DFT-PBEsol predicts that Tl3PO4 (trithallium phosphate) (P6_3, hexagonal) has a unit-cell volume of 311.7 Å³ and a number of atoms in the cell of 16.
r2SCAN+D3(BJ)+SOC gives Ta5Ti3 (Im-3m, cubic) a unit-cell volume (Z = 2) of 276.3 Å³ and a volume per atom of 17.27 Å³.
DFT (LDA) gives Sn2Si3Ge5 (Imm2, orthorhombic) a unit-cell volume of 459.3 Å³ and a number of atoms in the cell of 20.
r2SCAN+U predicts that Cr8O21 (P-1) has a unit-cell volume of 406.0 Å³ and a number of formula units Z of 1.
DFT (r2SCAN) gives Sc2BiS (R-3m, rhombohedral) a unit-cell volume (hexagonal axes, Z = 3) of 263.3 Å³.
DFT (r2SCAN) predicts that CeY2PuSe4 (P2/m, monoclinic) has a unit-cell volume of 202.2 Å³ and a number of formula units Z of 1.
r2SCAN-L gives WPt2 (I4/mmm, tetragonal) a unit-cell volume of 94.71 Å³ and a number of formula units Z of 2.
hybrid DFT (HSE06) predicts that K2NaP (Cmcm, orthorhombic) has a unit-cell volume (Z = 4) of 517.3 Å³.